Computed values

We ran DFT (r2SCAN) on Heusler Co2FeGe (#225) and found that its M_tot is 6.0 μB per formula unit. When Lu2MgTaO5N (#4) is calculated with r2SCANh, the total spin moment is 0.00 μB per formula unit. When TaFe2Co (F-43m) is calculated with DFT (r2SCAN), the total magnetization per formula unit is 5.89 μ_B. We ran DFT (PBE) on CuAl2-type Mo2B and found that its total magnetization per formula unit is 0.00 μ_B. When Hf2Co4AgAu (#139) is calculated with rSCAN (remark: another spin order may be lower), the net moment is 1.81 μB/formula unit. We ran r2SCAN+rVV10 on AgGa4P3Se2 (#36) and found that its total magnetic moment per formula unit is 0.00 μB. When MoZr2Se3Te3 (#8) is calculated with r2SCAN+rVV10 (remark: not the ground state), the total spin moment is 2.26 μB per formula unit. We ran DFT (r2SCAN) on SrCuScTe3 (#62) and found that its magnetic moment is 0.00 μB/formula unit. When Ca2CdIn (#225) is calculated with DFT (r2SCAN), the magnetic moment is 0.00 μB/formula unit. When MgV2O6 (Cmce) is calculated with r2SCAN+rVV10, the net magnetic moment is 0.00 μB/formula unit. We ran DFT (r2SCAN) on V2ReCo (#225) and found that its net moment is 1.85 μB/formula unit. We ran r2SCANh on CsSrSiO3(OH) (#4) and found that its total magnetic moment is 0.00 μB/formula unit. We ran r2SCAN+rVV10 on spinel Sn3N4 and found that its total magnetic moment is 0.00 μB/formula unit. When YbOBr (#129) is calculated with DFT (r2SCAN), the magnetic moment is 1.00 μB/formula unit. When EuNi (#63) is calculated with DFT (PBEsol) (remark: another spin order may be lower), the net magnetic moment is 6.93 μB/formula unit. We ran DFT (r2SCAN) on CuFeS4 (#10) and found that its magnetic moment is 0.27 μB/formula unit. We ran DFT (r2SCAN) on K2SrSnI6 (P21/m) and found that its total magnetization per formula unit is 0.00 μ_B. We ran DFT (r2SCAN) on AgSbO3 (#12) and found that its net moment per formula unit is 0.00 μB. We ran DFT (r2SCAN) on K2OsAs2 (Ibam) and found that its total spin moment is 0.00 μB/formula unit. When SnS (Pnma) is calculated with HSEsol, the total spin moment is 0.00 μB per formula unit. When Ba2RuZnO6 (#225) is calculated with vdW-DF2 (remark: not the ground state), the net magnetic moment is 1.99 μB per formula unit. We ran HSEsol on CsAuS (#62) and found that its net moment is 0.00 μB/formula unit. When MgTeO4 (#30) is calculated with r2SCAN+rVV10, the magnetic moment is 0.00 μB per formula unit. We ran DFT (LDA) on double perovskite Sr2CrMoO6 (#225) and found that its total spin moment is 2.00 μB/formula unit. When MgNi2Ga (#225) is calculated with DFT (r2SCAN), the total spin moment is 0.00 μB per formula unit. When NaHS (#11) is calculated with r2SCAN+rVV10, the magnetic moment is 0.00 μB/formula unit. We ran RPBE on Sr2TiRuO6 (#123) (remark: doubtful) and found that its total magnetic moment is 0.36 μB per formula unit. When Hf2IrCuSn2 (I-42d) is calculated with hybrid DFT (HSE06), the magnetic moment per formula unit is 0.00 μB. When Hg2MoSe2 (#160) is calculated with HSEsol, the total spin moment is 0.00 μB/formula unit. When Pb2CuWO6 (#12) is calculated with DFT (r2SCAN) (remark: another spin order may be lower), the total magnetic moment is 1.0 μB per formula unit. When FeAl (#166) is calculated with DFT (r2SCAN) (remark: not the ground state), the net magnetic moment is 2.42 μB per formula unit. When Sc3In2Al (#123) is calculated with DFT (r2SCAN), the total magnetic moment is 0.00 μB/formula unit.